r²SCAN with HSE06 band edges run on Ca4Al2Si2O11 (space group C2), nitrogen substituting for oxygen, Wyck. 4c, x/a = 0.02, y/b = 0.79, z/c = 0.75 finished: emission width at 300 K (electron capture at charge 0) = 0.82 eV